First-principles data

With r2SCAN with HSE06 band edges, we obtain for the point defect O(N) in hexagonal magnesium boron nitride (Wyckoff position 2c at (1/3, 2/3, 0.25), chemical potential limit giving the lowest defect formation energy) a formation energy (charge +1, Fermi level at VBM) of -1.74 eV.
With PBEsol, we obtain for Mg2ScTaO6 in R3, No. 146 a static dielectric constant κ of 18.6.
Calculations on Y5Al3 in P6_3/mcm, No. 193 with r²SCAN yield a net spin moment of 0.13 μ_B/atom.
With PBEsol, we obtain for ZrTi3Zn4 in P4mm, No. 99 an average volume per atom of 15.8 Å^3/atom.
With r2SCAN+rVV10, we obtain for YbAtF in P4/nmm, No. 129 an average partial charge on ytterbium by Bader partitioning of 1.58 e, an average partial charge on astatine by Bader partitioning of -0.72 e and an average partial charge on fluorine by Bader partitioning of -0.87 e.
Calculations on Ta2FeCoRh2Zn2 in P-4m2 with r²SCAN yield an absolute value of the nuclear quadrupole coupling constant of zinc of 1.26 MHz and a position of the highest-frequency peak in the zinc NQR spectrum of 0.377 MHz.
With r2SCAN+rVV10, we obtain for a neutral Hg vacancy (site 1 of 3) in Hg3Zn5S6Se2 in P3m1 (48-atom cell, from the pure elements) a formation energy E_f of 1.61 eV.
Calculations on CaPdAsO6 in P312 with r²SCAN (remark: without LO-TO splitting) yield a highest optical phonon frequency at Γ of 689 cm^-1.
Calculations on double perovskite strontium magnesium molybdate in P2_1/c, No. 14 (for T = 300 K) with r²SCAN yield a 50% quantile of the κL-weighted phonon frequency distribution of 86 cm^-1 and a 90% quantile of the κL-weighted phonon frequency distribution of 363 cm^-1.
With r2SCAN+rVV10, we obtain for ScPaSe4 in C2/m, No. 12 an electron effective mass of 5.20 m0.
Calculations on the (110) surface of ZnB4O7 in Cmcm with r²SCAN yield a surface energy γ of 0.63 J/m2.
With r2SCAN+rVV10 with HSE06 band edges, we obtain for F-43m BeTe(110) on Fd-3m Ge(110), fit 2 a barrier height for holes going from BeTe to Ge of -1.05 eV and a barrier height for electrons going from Ge to BeTe of 0.664 eV.
With r2SCAN+rVV10, we obtain for C2HN3PbS in Pbca, No. 61 a VB1–VB2 splitting of 0.00 eV.
With MACE-MPA-0 (machine-learned potential), we obtain for Os2Fe4GaSn in Amm2, No. 38 (biaxially strained by +2.4% in the (010) plane, cell otherwise fixed) a strain energy Es of 14.96 meV atom⁻¹ and a mean in-plane stress σ∥ (positive = tensile) of 6.929 GPa.
With r²SCAN, we obtain for La3AgSiSe7 in P6_3, No. 173 a density-of-states mass of conduction electrons of 1.7 m0, a CB effective density of states at room temperature of 5.5e+19 cm^-3, an energy offset of the second conduction band from the first of 0.35 eV, a mh of 1.6 m0, a mdh* of 2.3 m0 and an effective DOS Nv (T = 300 K) of 8.6e+19 cm^-3.
With r2SCAN shifted to the HSE06 gap, we obtain for La2Hf2O5S2 in I4/mmm a photon energy at which the direct absorption coefficient reaches 1 μm⁻¹ of 3.99 eV, a computed absorption edge offset above Eg of 0.70 eV, a photon energy at which the direct absorption coefficient reaches 10 μm⁻¹ of 4.88 eV, a coefficient of direct absorption for 589 nm light of 0.00 per μm and an ideal solar conversion efficiency of a 0.5 micron thick PV cell without phonon-assisted absorption of 0.2 %.